First-principles data

compound & space group & system & method & result \\
\hline
AgCuInF6 & C2/c & (110) surface, ending in CuF2 (out of CuInF3) over F, InF (out of CuInF3) and Ag2F4 & r2SCAN & local magnetic moment of the topmost Cu atoms 0.64 μB \\
EuBN2(01-12) surface & R-3c, rhombohedral & terminated by Eu over N & r2SCAN & local magnetic moment of the topmost Eu atoms 6.32 μB \\
SnMoO2(11-1) surface & C2/m, monoclinic & terminated by O over SnMo & r2SCAN+rVV10 & local magnetic moment of the topmost Mo atoms 0.30 μB \\
BiRhGeO6(10-10) surface & P-31c, trigonal & terminated by Ge (out of RhGe) over a half layer of O, a half layer of O, Rh (out of RhGe) and Bi2O4 & r2SCAN & local magnetic moment of the topmost Rh atoms 0.56 μB \\
FeAl2(010) surface & Fddd, orthorhombic & terminated by Al over Fe & r2SCAN & local magnetic moment of the topmost Fe atoms 2.30 μB \\
CoNiSi(100) surface & Pnma, orthorhombic & terminated by Co over Ni & r2SCAN & local magnetic moment of the topmost Co atoms 1.61 μB \\
Fe2Co3Ni2(100) surface & C2/m, monoclinic & terminated by Fe over Co & r2SCAN & local magnetic moment of the topmost Fe atoms 3.18 μB; local magnetic moment of the topmost Co atoms 2.04 μB; local magnetic moment of the topmost Ni atoms 0.78 μB \\
C5H5CoN5O3(100) surface & P-1, triclinic & terminated by a half layer of H over a half layer of N, C, H, C, a half layer of C, H, C, N, O, C, a half layer of N, a half layer of H and N & r2SCAN+rVV10 & local magnetic moment of the topmost Co atoms 2.54 μB \\